Simulation summary

r2SCAN run on (010)-oriented LaMoN3 surface (space group No. 33) finished: surface energy = 0.98 J/m2
r2SCAN run on (100)-oriented La2InGa surface (space group No. 123), a half-occupied layer of InGa termination above 2 La finished: surface energy = 1.09 J/m2
r2SCAN run on L10 CuAu (space group P4/mmm), (100) surface, ending in half a plane of Au over Cu finished: surface energy = 1.39 J/m2
r2SCAN run on jeppeite (potassium hexatitanate) (space group No. 12), (010)-oriented surface, K2Ti6O13 termination above K2Ti6O13 finished: surface energy = 0.86 J/m2
r2SCAN+rVV10 run on (10-1)-oriented BiTeSe surface (space group No. 12), Te termination above Bi finished: surface energy = 0.39 J/m2
r2SCAN run on (101)-oriented orthorhombic lithium superoxide surface finished: surface energy = 0.26 J/m2
r2SCAN+SOC run on (100)-oriented MgScHf surface (space group No. 129), 11.1 Å film (remark: doubtful: it includes the strain energy of another functional's geometry) finished: surface energy = 1.43 J/m2
r2SCAN+D4 run on (0001)-oriented 1T-hafnium ditelluride surface finished: surface energy = 0.12 J/m2
r2SCAN run on (110)-oriented sodium orthoborate surface (space group No. 14) (remark: perhaps lowered by a distortion) finished: surface energy = 0.60 J/m2
WC run on (110)-oriented L21 ScCu2Ga surface, 6.5 Å film (remark: doubtful: it includes the strain energy of another functional's geometry) finished: surface energy = 1.77 J/m2
r2SCAN run on (211)-oriented Zr4PtGa surface (space group No. 124) finished: surface energy = 1.76 J/m2
r2SCAN run on (001)-oriented MnFeGa surface (space group No. 62) finished: surface energy = 1.67 J/m2
PBEsol run on (11-20)-oriented Cd2In2O5 surface (space group No. 160), 3.5 Å film finished: surface energy = 0.73 J/m2
r2SCAN+rVV10 run on (110)-oriented Ca3SnTe4 surface (space group No. 221) finished: surface energy = 0.58 J/m2
r2SCAN run on (100)-oriented Ca5In2N4 surface (space group No. 64), Ca5In2N4 termination above Ca5In2N4 finished: surface energy = 0.68 J/m2
r2SCAN run on (121)-oriented Fe6SiB2 surface (space group No. 71) finished: surface energy = 2.34 J/m2
r2SCAN run on pyrite-type NiS2 (space group Pa-3), (511) surface (remark: may be polar) finished: surface energy = 0.76 J/m2
r2SCAN run on (110)-oriented Sc2AlSi surface (space group No. 38) finished: surface energy = 1.37 J/m2
r2SCAN run on (100)-oriented La4O4TeS2 surface (space group No. 38) finished: surface energy = 0.75 J/m2
r2SCAN run on (100)-oriented L12 Cu3Au surface (space group No. 221) finished: surface energy = 1.54 J/m2
r2SCAN run on (11-20)-oriented ZnTi(SO4)3 surface (space group No. 161), 3 O termination above O, S and S2O3 finished: surface energy = 0.54 J/m2
r2SCAN+rVV10 run on coloradoite (mercury telluride), (100)-oriented surface finished: surface energy = 0.24 J/m2
r2SCAN run on (10-10)-oriented YGa2 surface (space group No. 191), a half-occupied layer of Y termination above Ga finished: surface energy = 1.50 J/m2
r2SCAN run on (110)-oriented Zn2Sn2Sb3P surface (space group No. 5) (remark: may be polar) finished: surface energy = 0.59 J/m2
r2SCAN run on Ca2PbO4 (space group Pbam), (011) surface finished: surface energy = 1.24 J/m2
r2SCAN run on La3YO6 (space group R-3), (21-31) surface finished: surface energy = 1.04 J/m2
PBEsol run on (010)-oriented Ru2CoNiGe4 surface (space group No. 8), 7.5 Å film finished: surface energy = 1.76 J/m2
r2SCAN+rVV10 run on (010)-oriented rubidium metavanadate surface (space group No. 57) finished: surface energy = 0.37 J/m2
r2SCAN run on LiMnTiO4 (space group P4322), (110) surface finished: surface energy = 0.82 J/m2
r2SCAN run on (10-11)-oriented YRh6P4 surface (space group No. 174) finished: surface energy = 1.55 J/m2
r2SCAN run on Ca3Zn (space group Cmcm), (010) surface finished: surface energy = 0.44 J/m2
r2SCAN run on (001)-oriented CuTaO3 surface (space group No. 12), a half-occupied layer of Cu termination above O finished: surface energy = 0.84 J/m2